Calculated properties

C₅Mo₂Si₂Ti [P3m1], neutral C-site vacancy (site 1 of 5), 40-atom cell, μi = μi(pure element) by OFR2 (remark: doubtful: it includes the strain energy of another functional's geometry) => formation energy 0.93 eV
Ba3Ca [Fm-3m], neutral Ca interstitial, 32-atom cell, Ba-rich by r2SCAN-L (remark: doubtful: it includes the strain energy of another functional's geometry) => formation energy 1.52 eV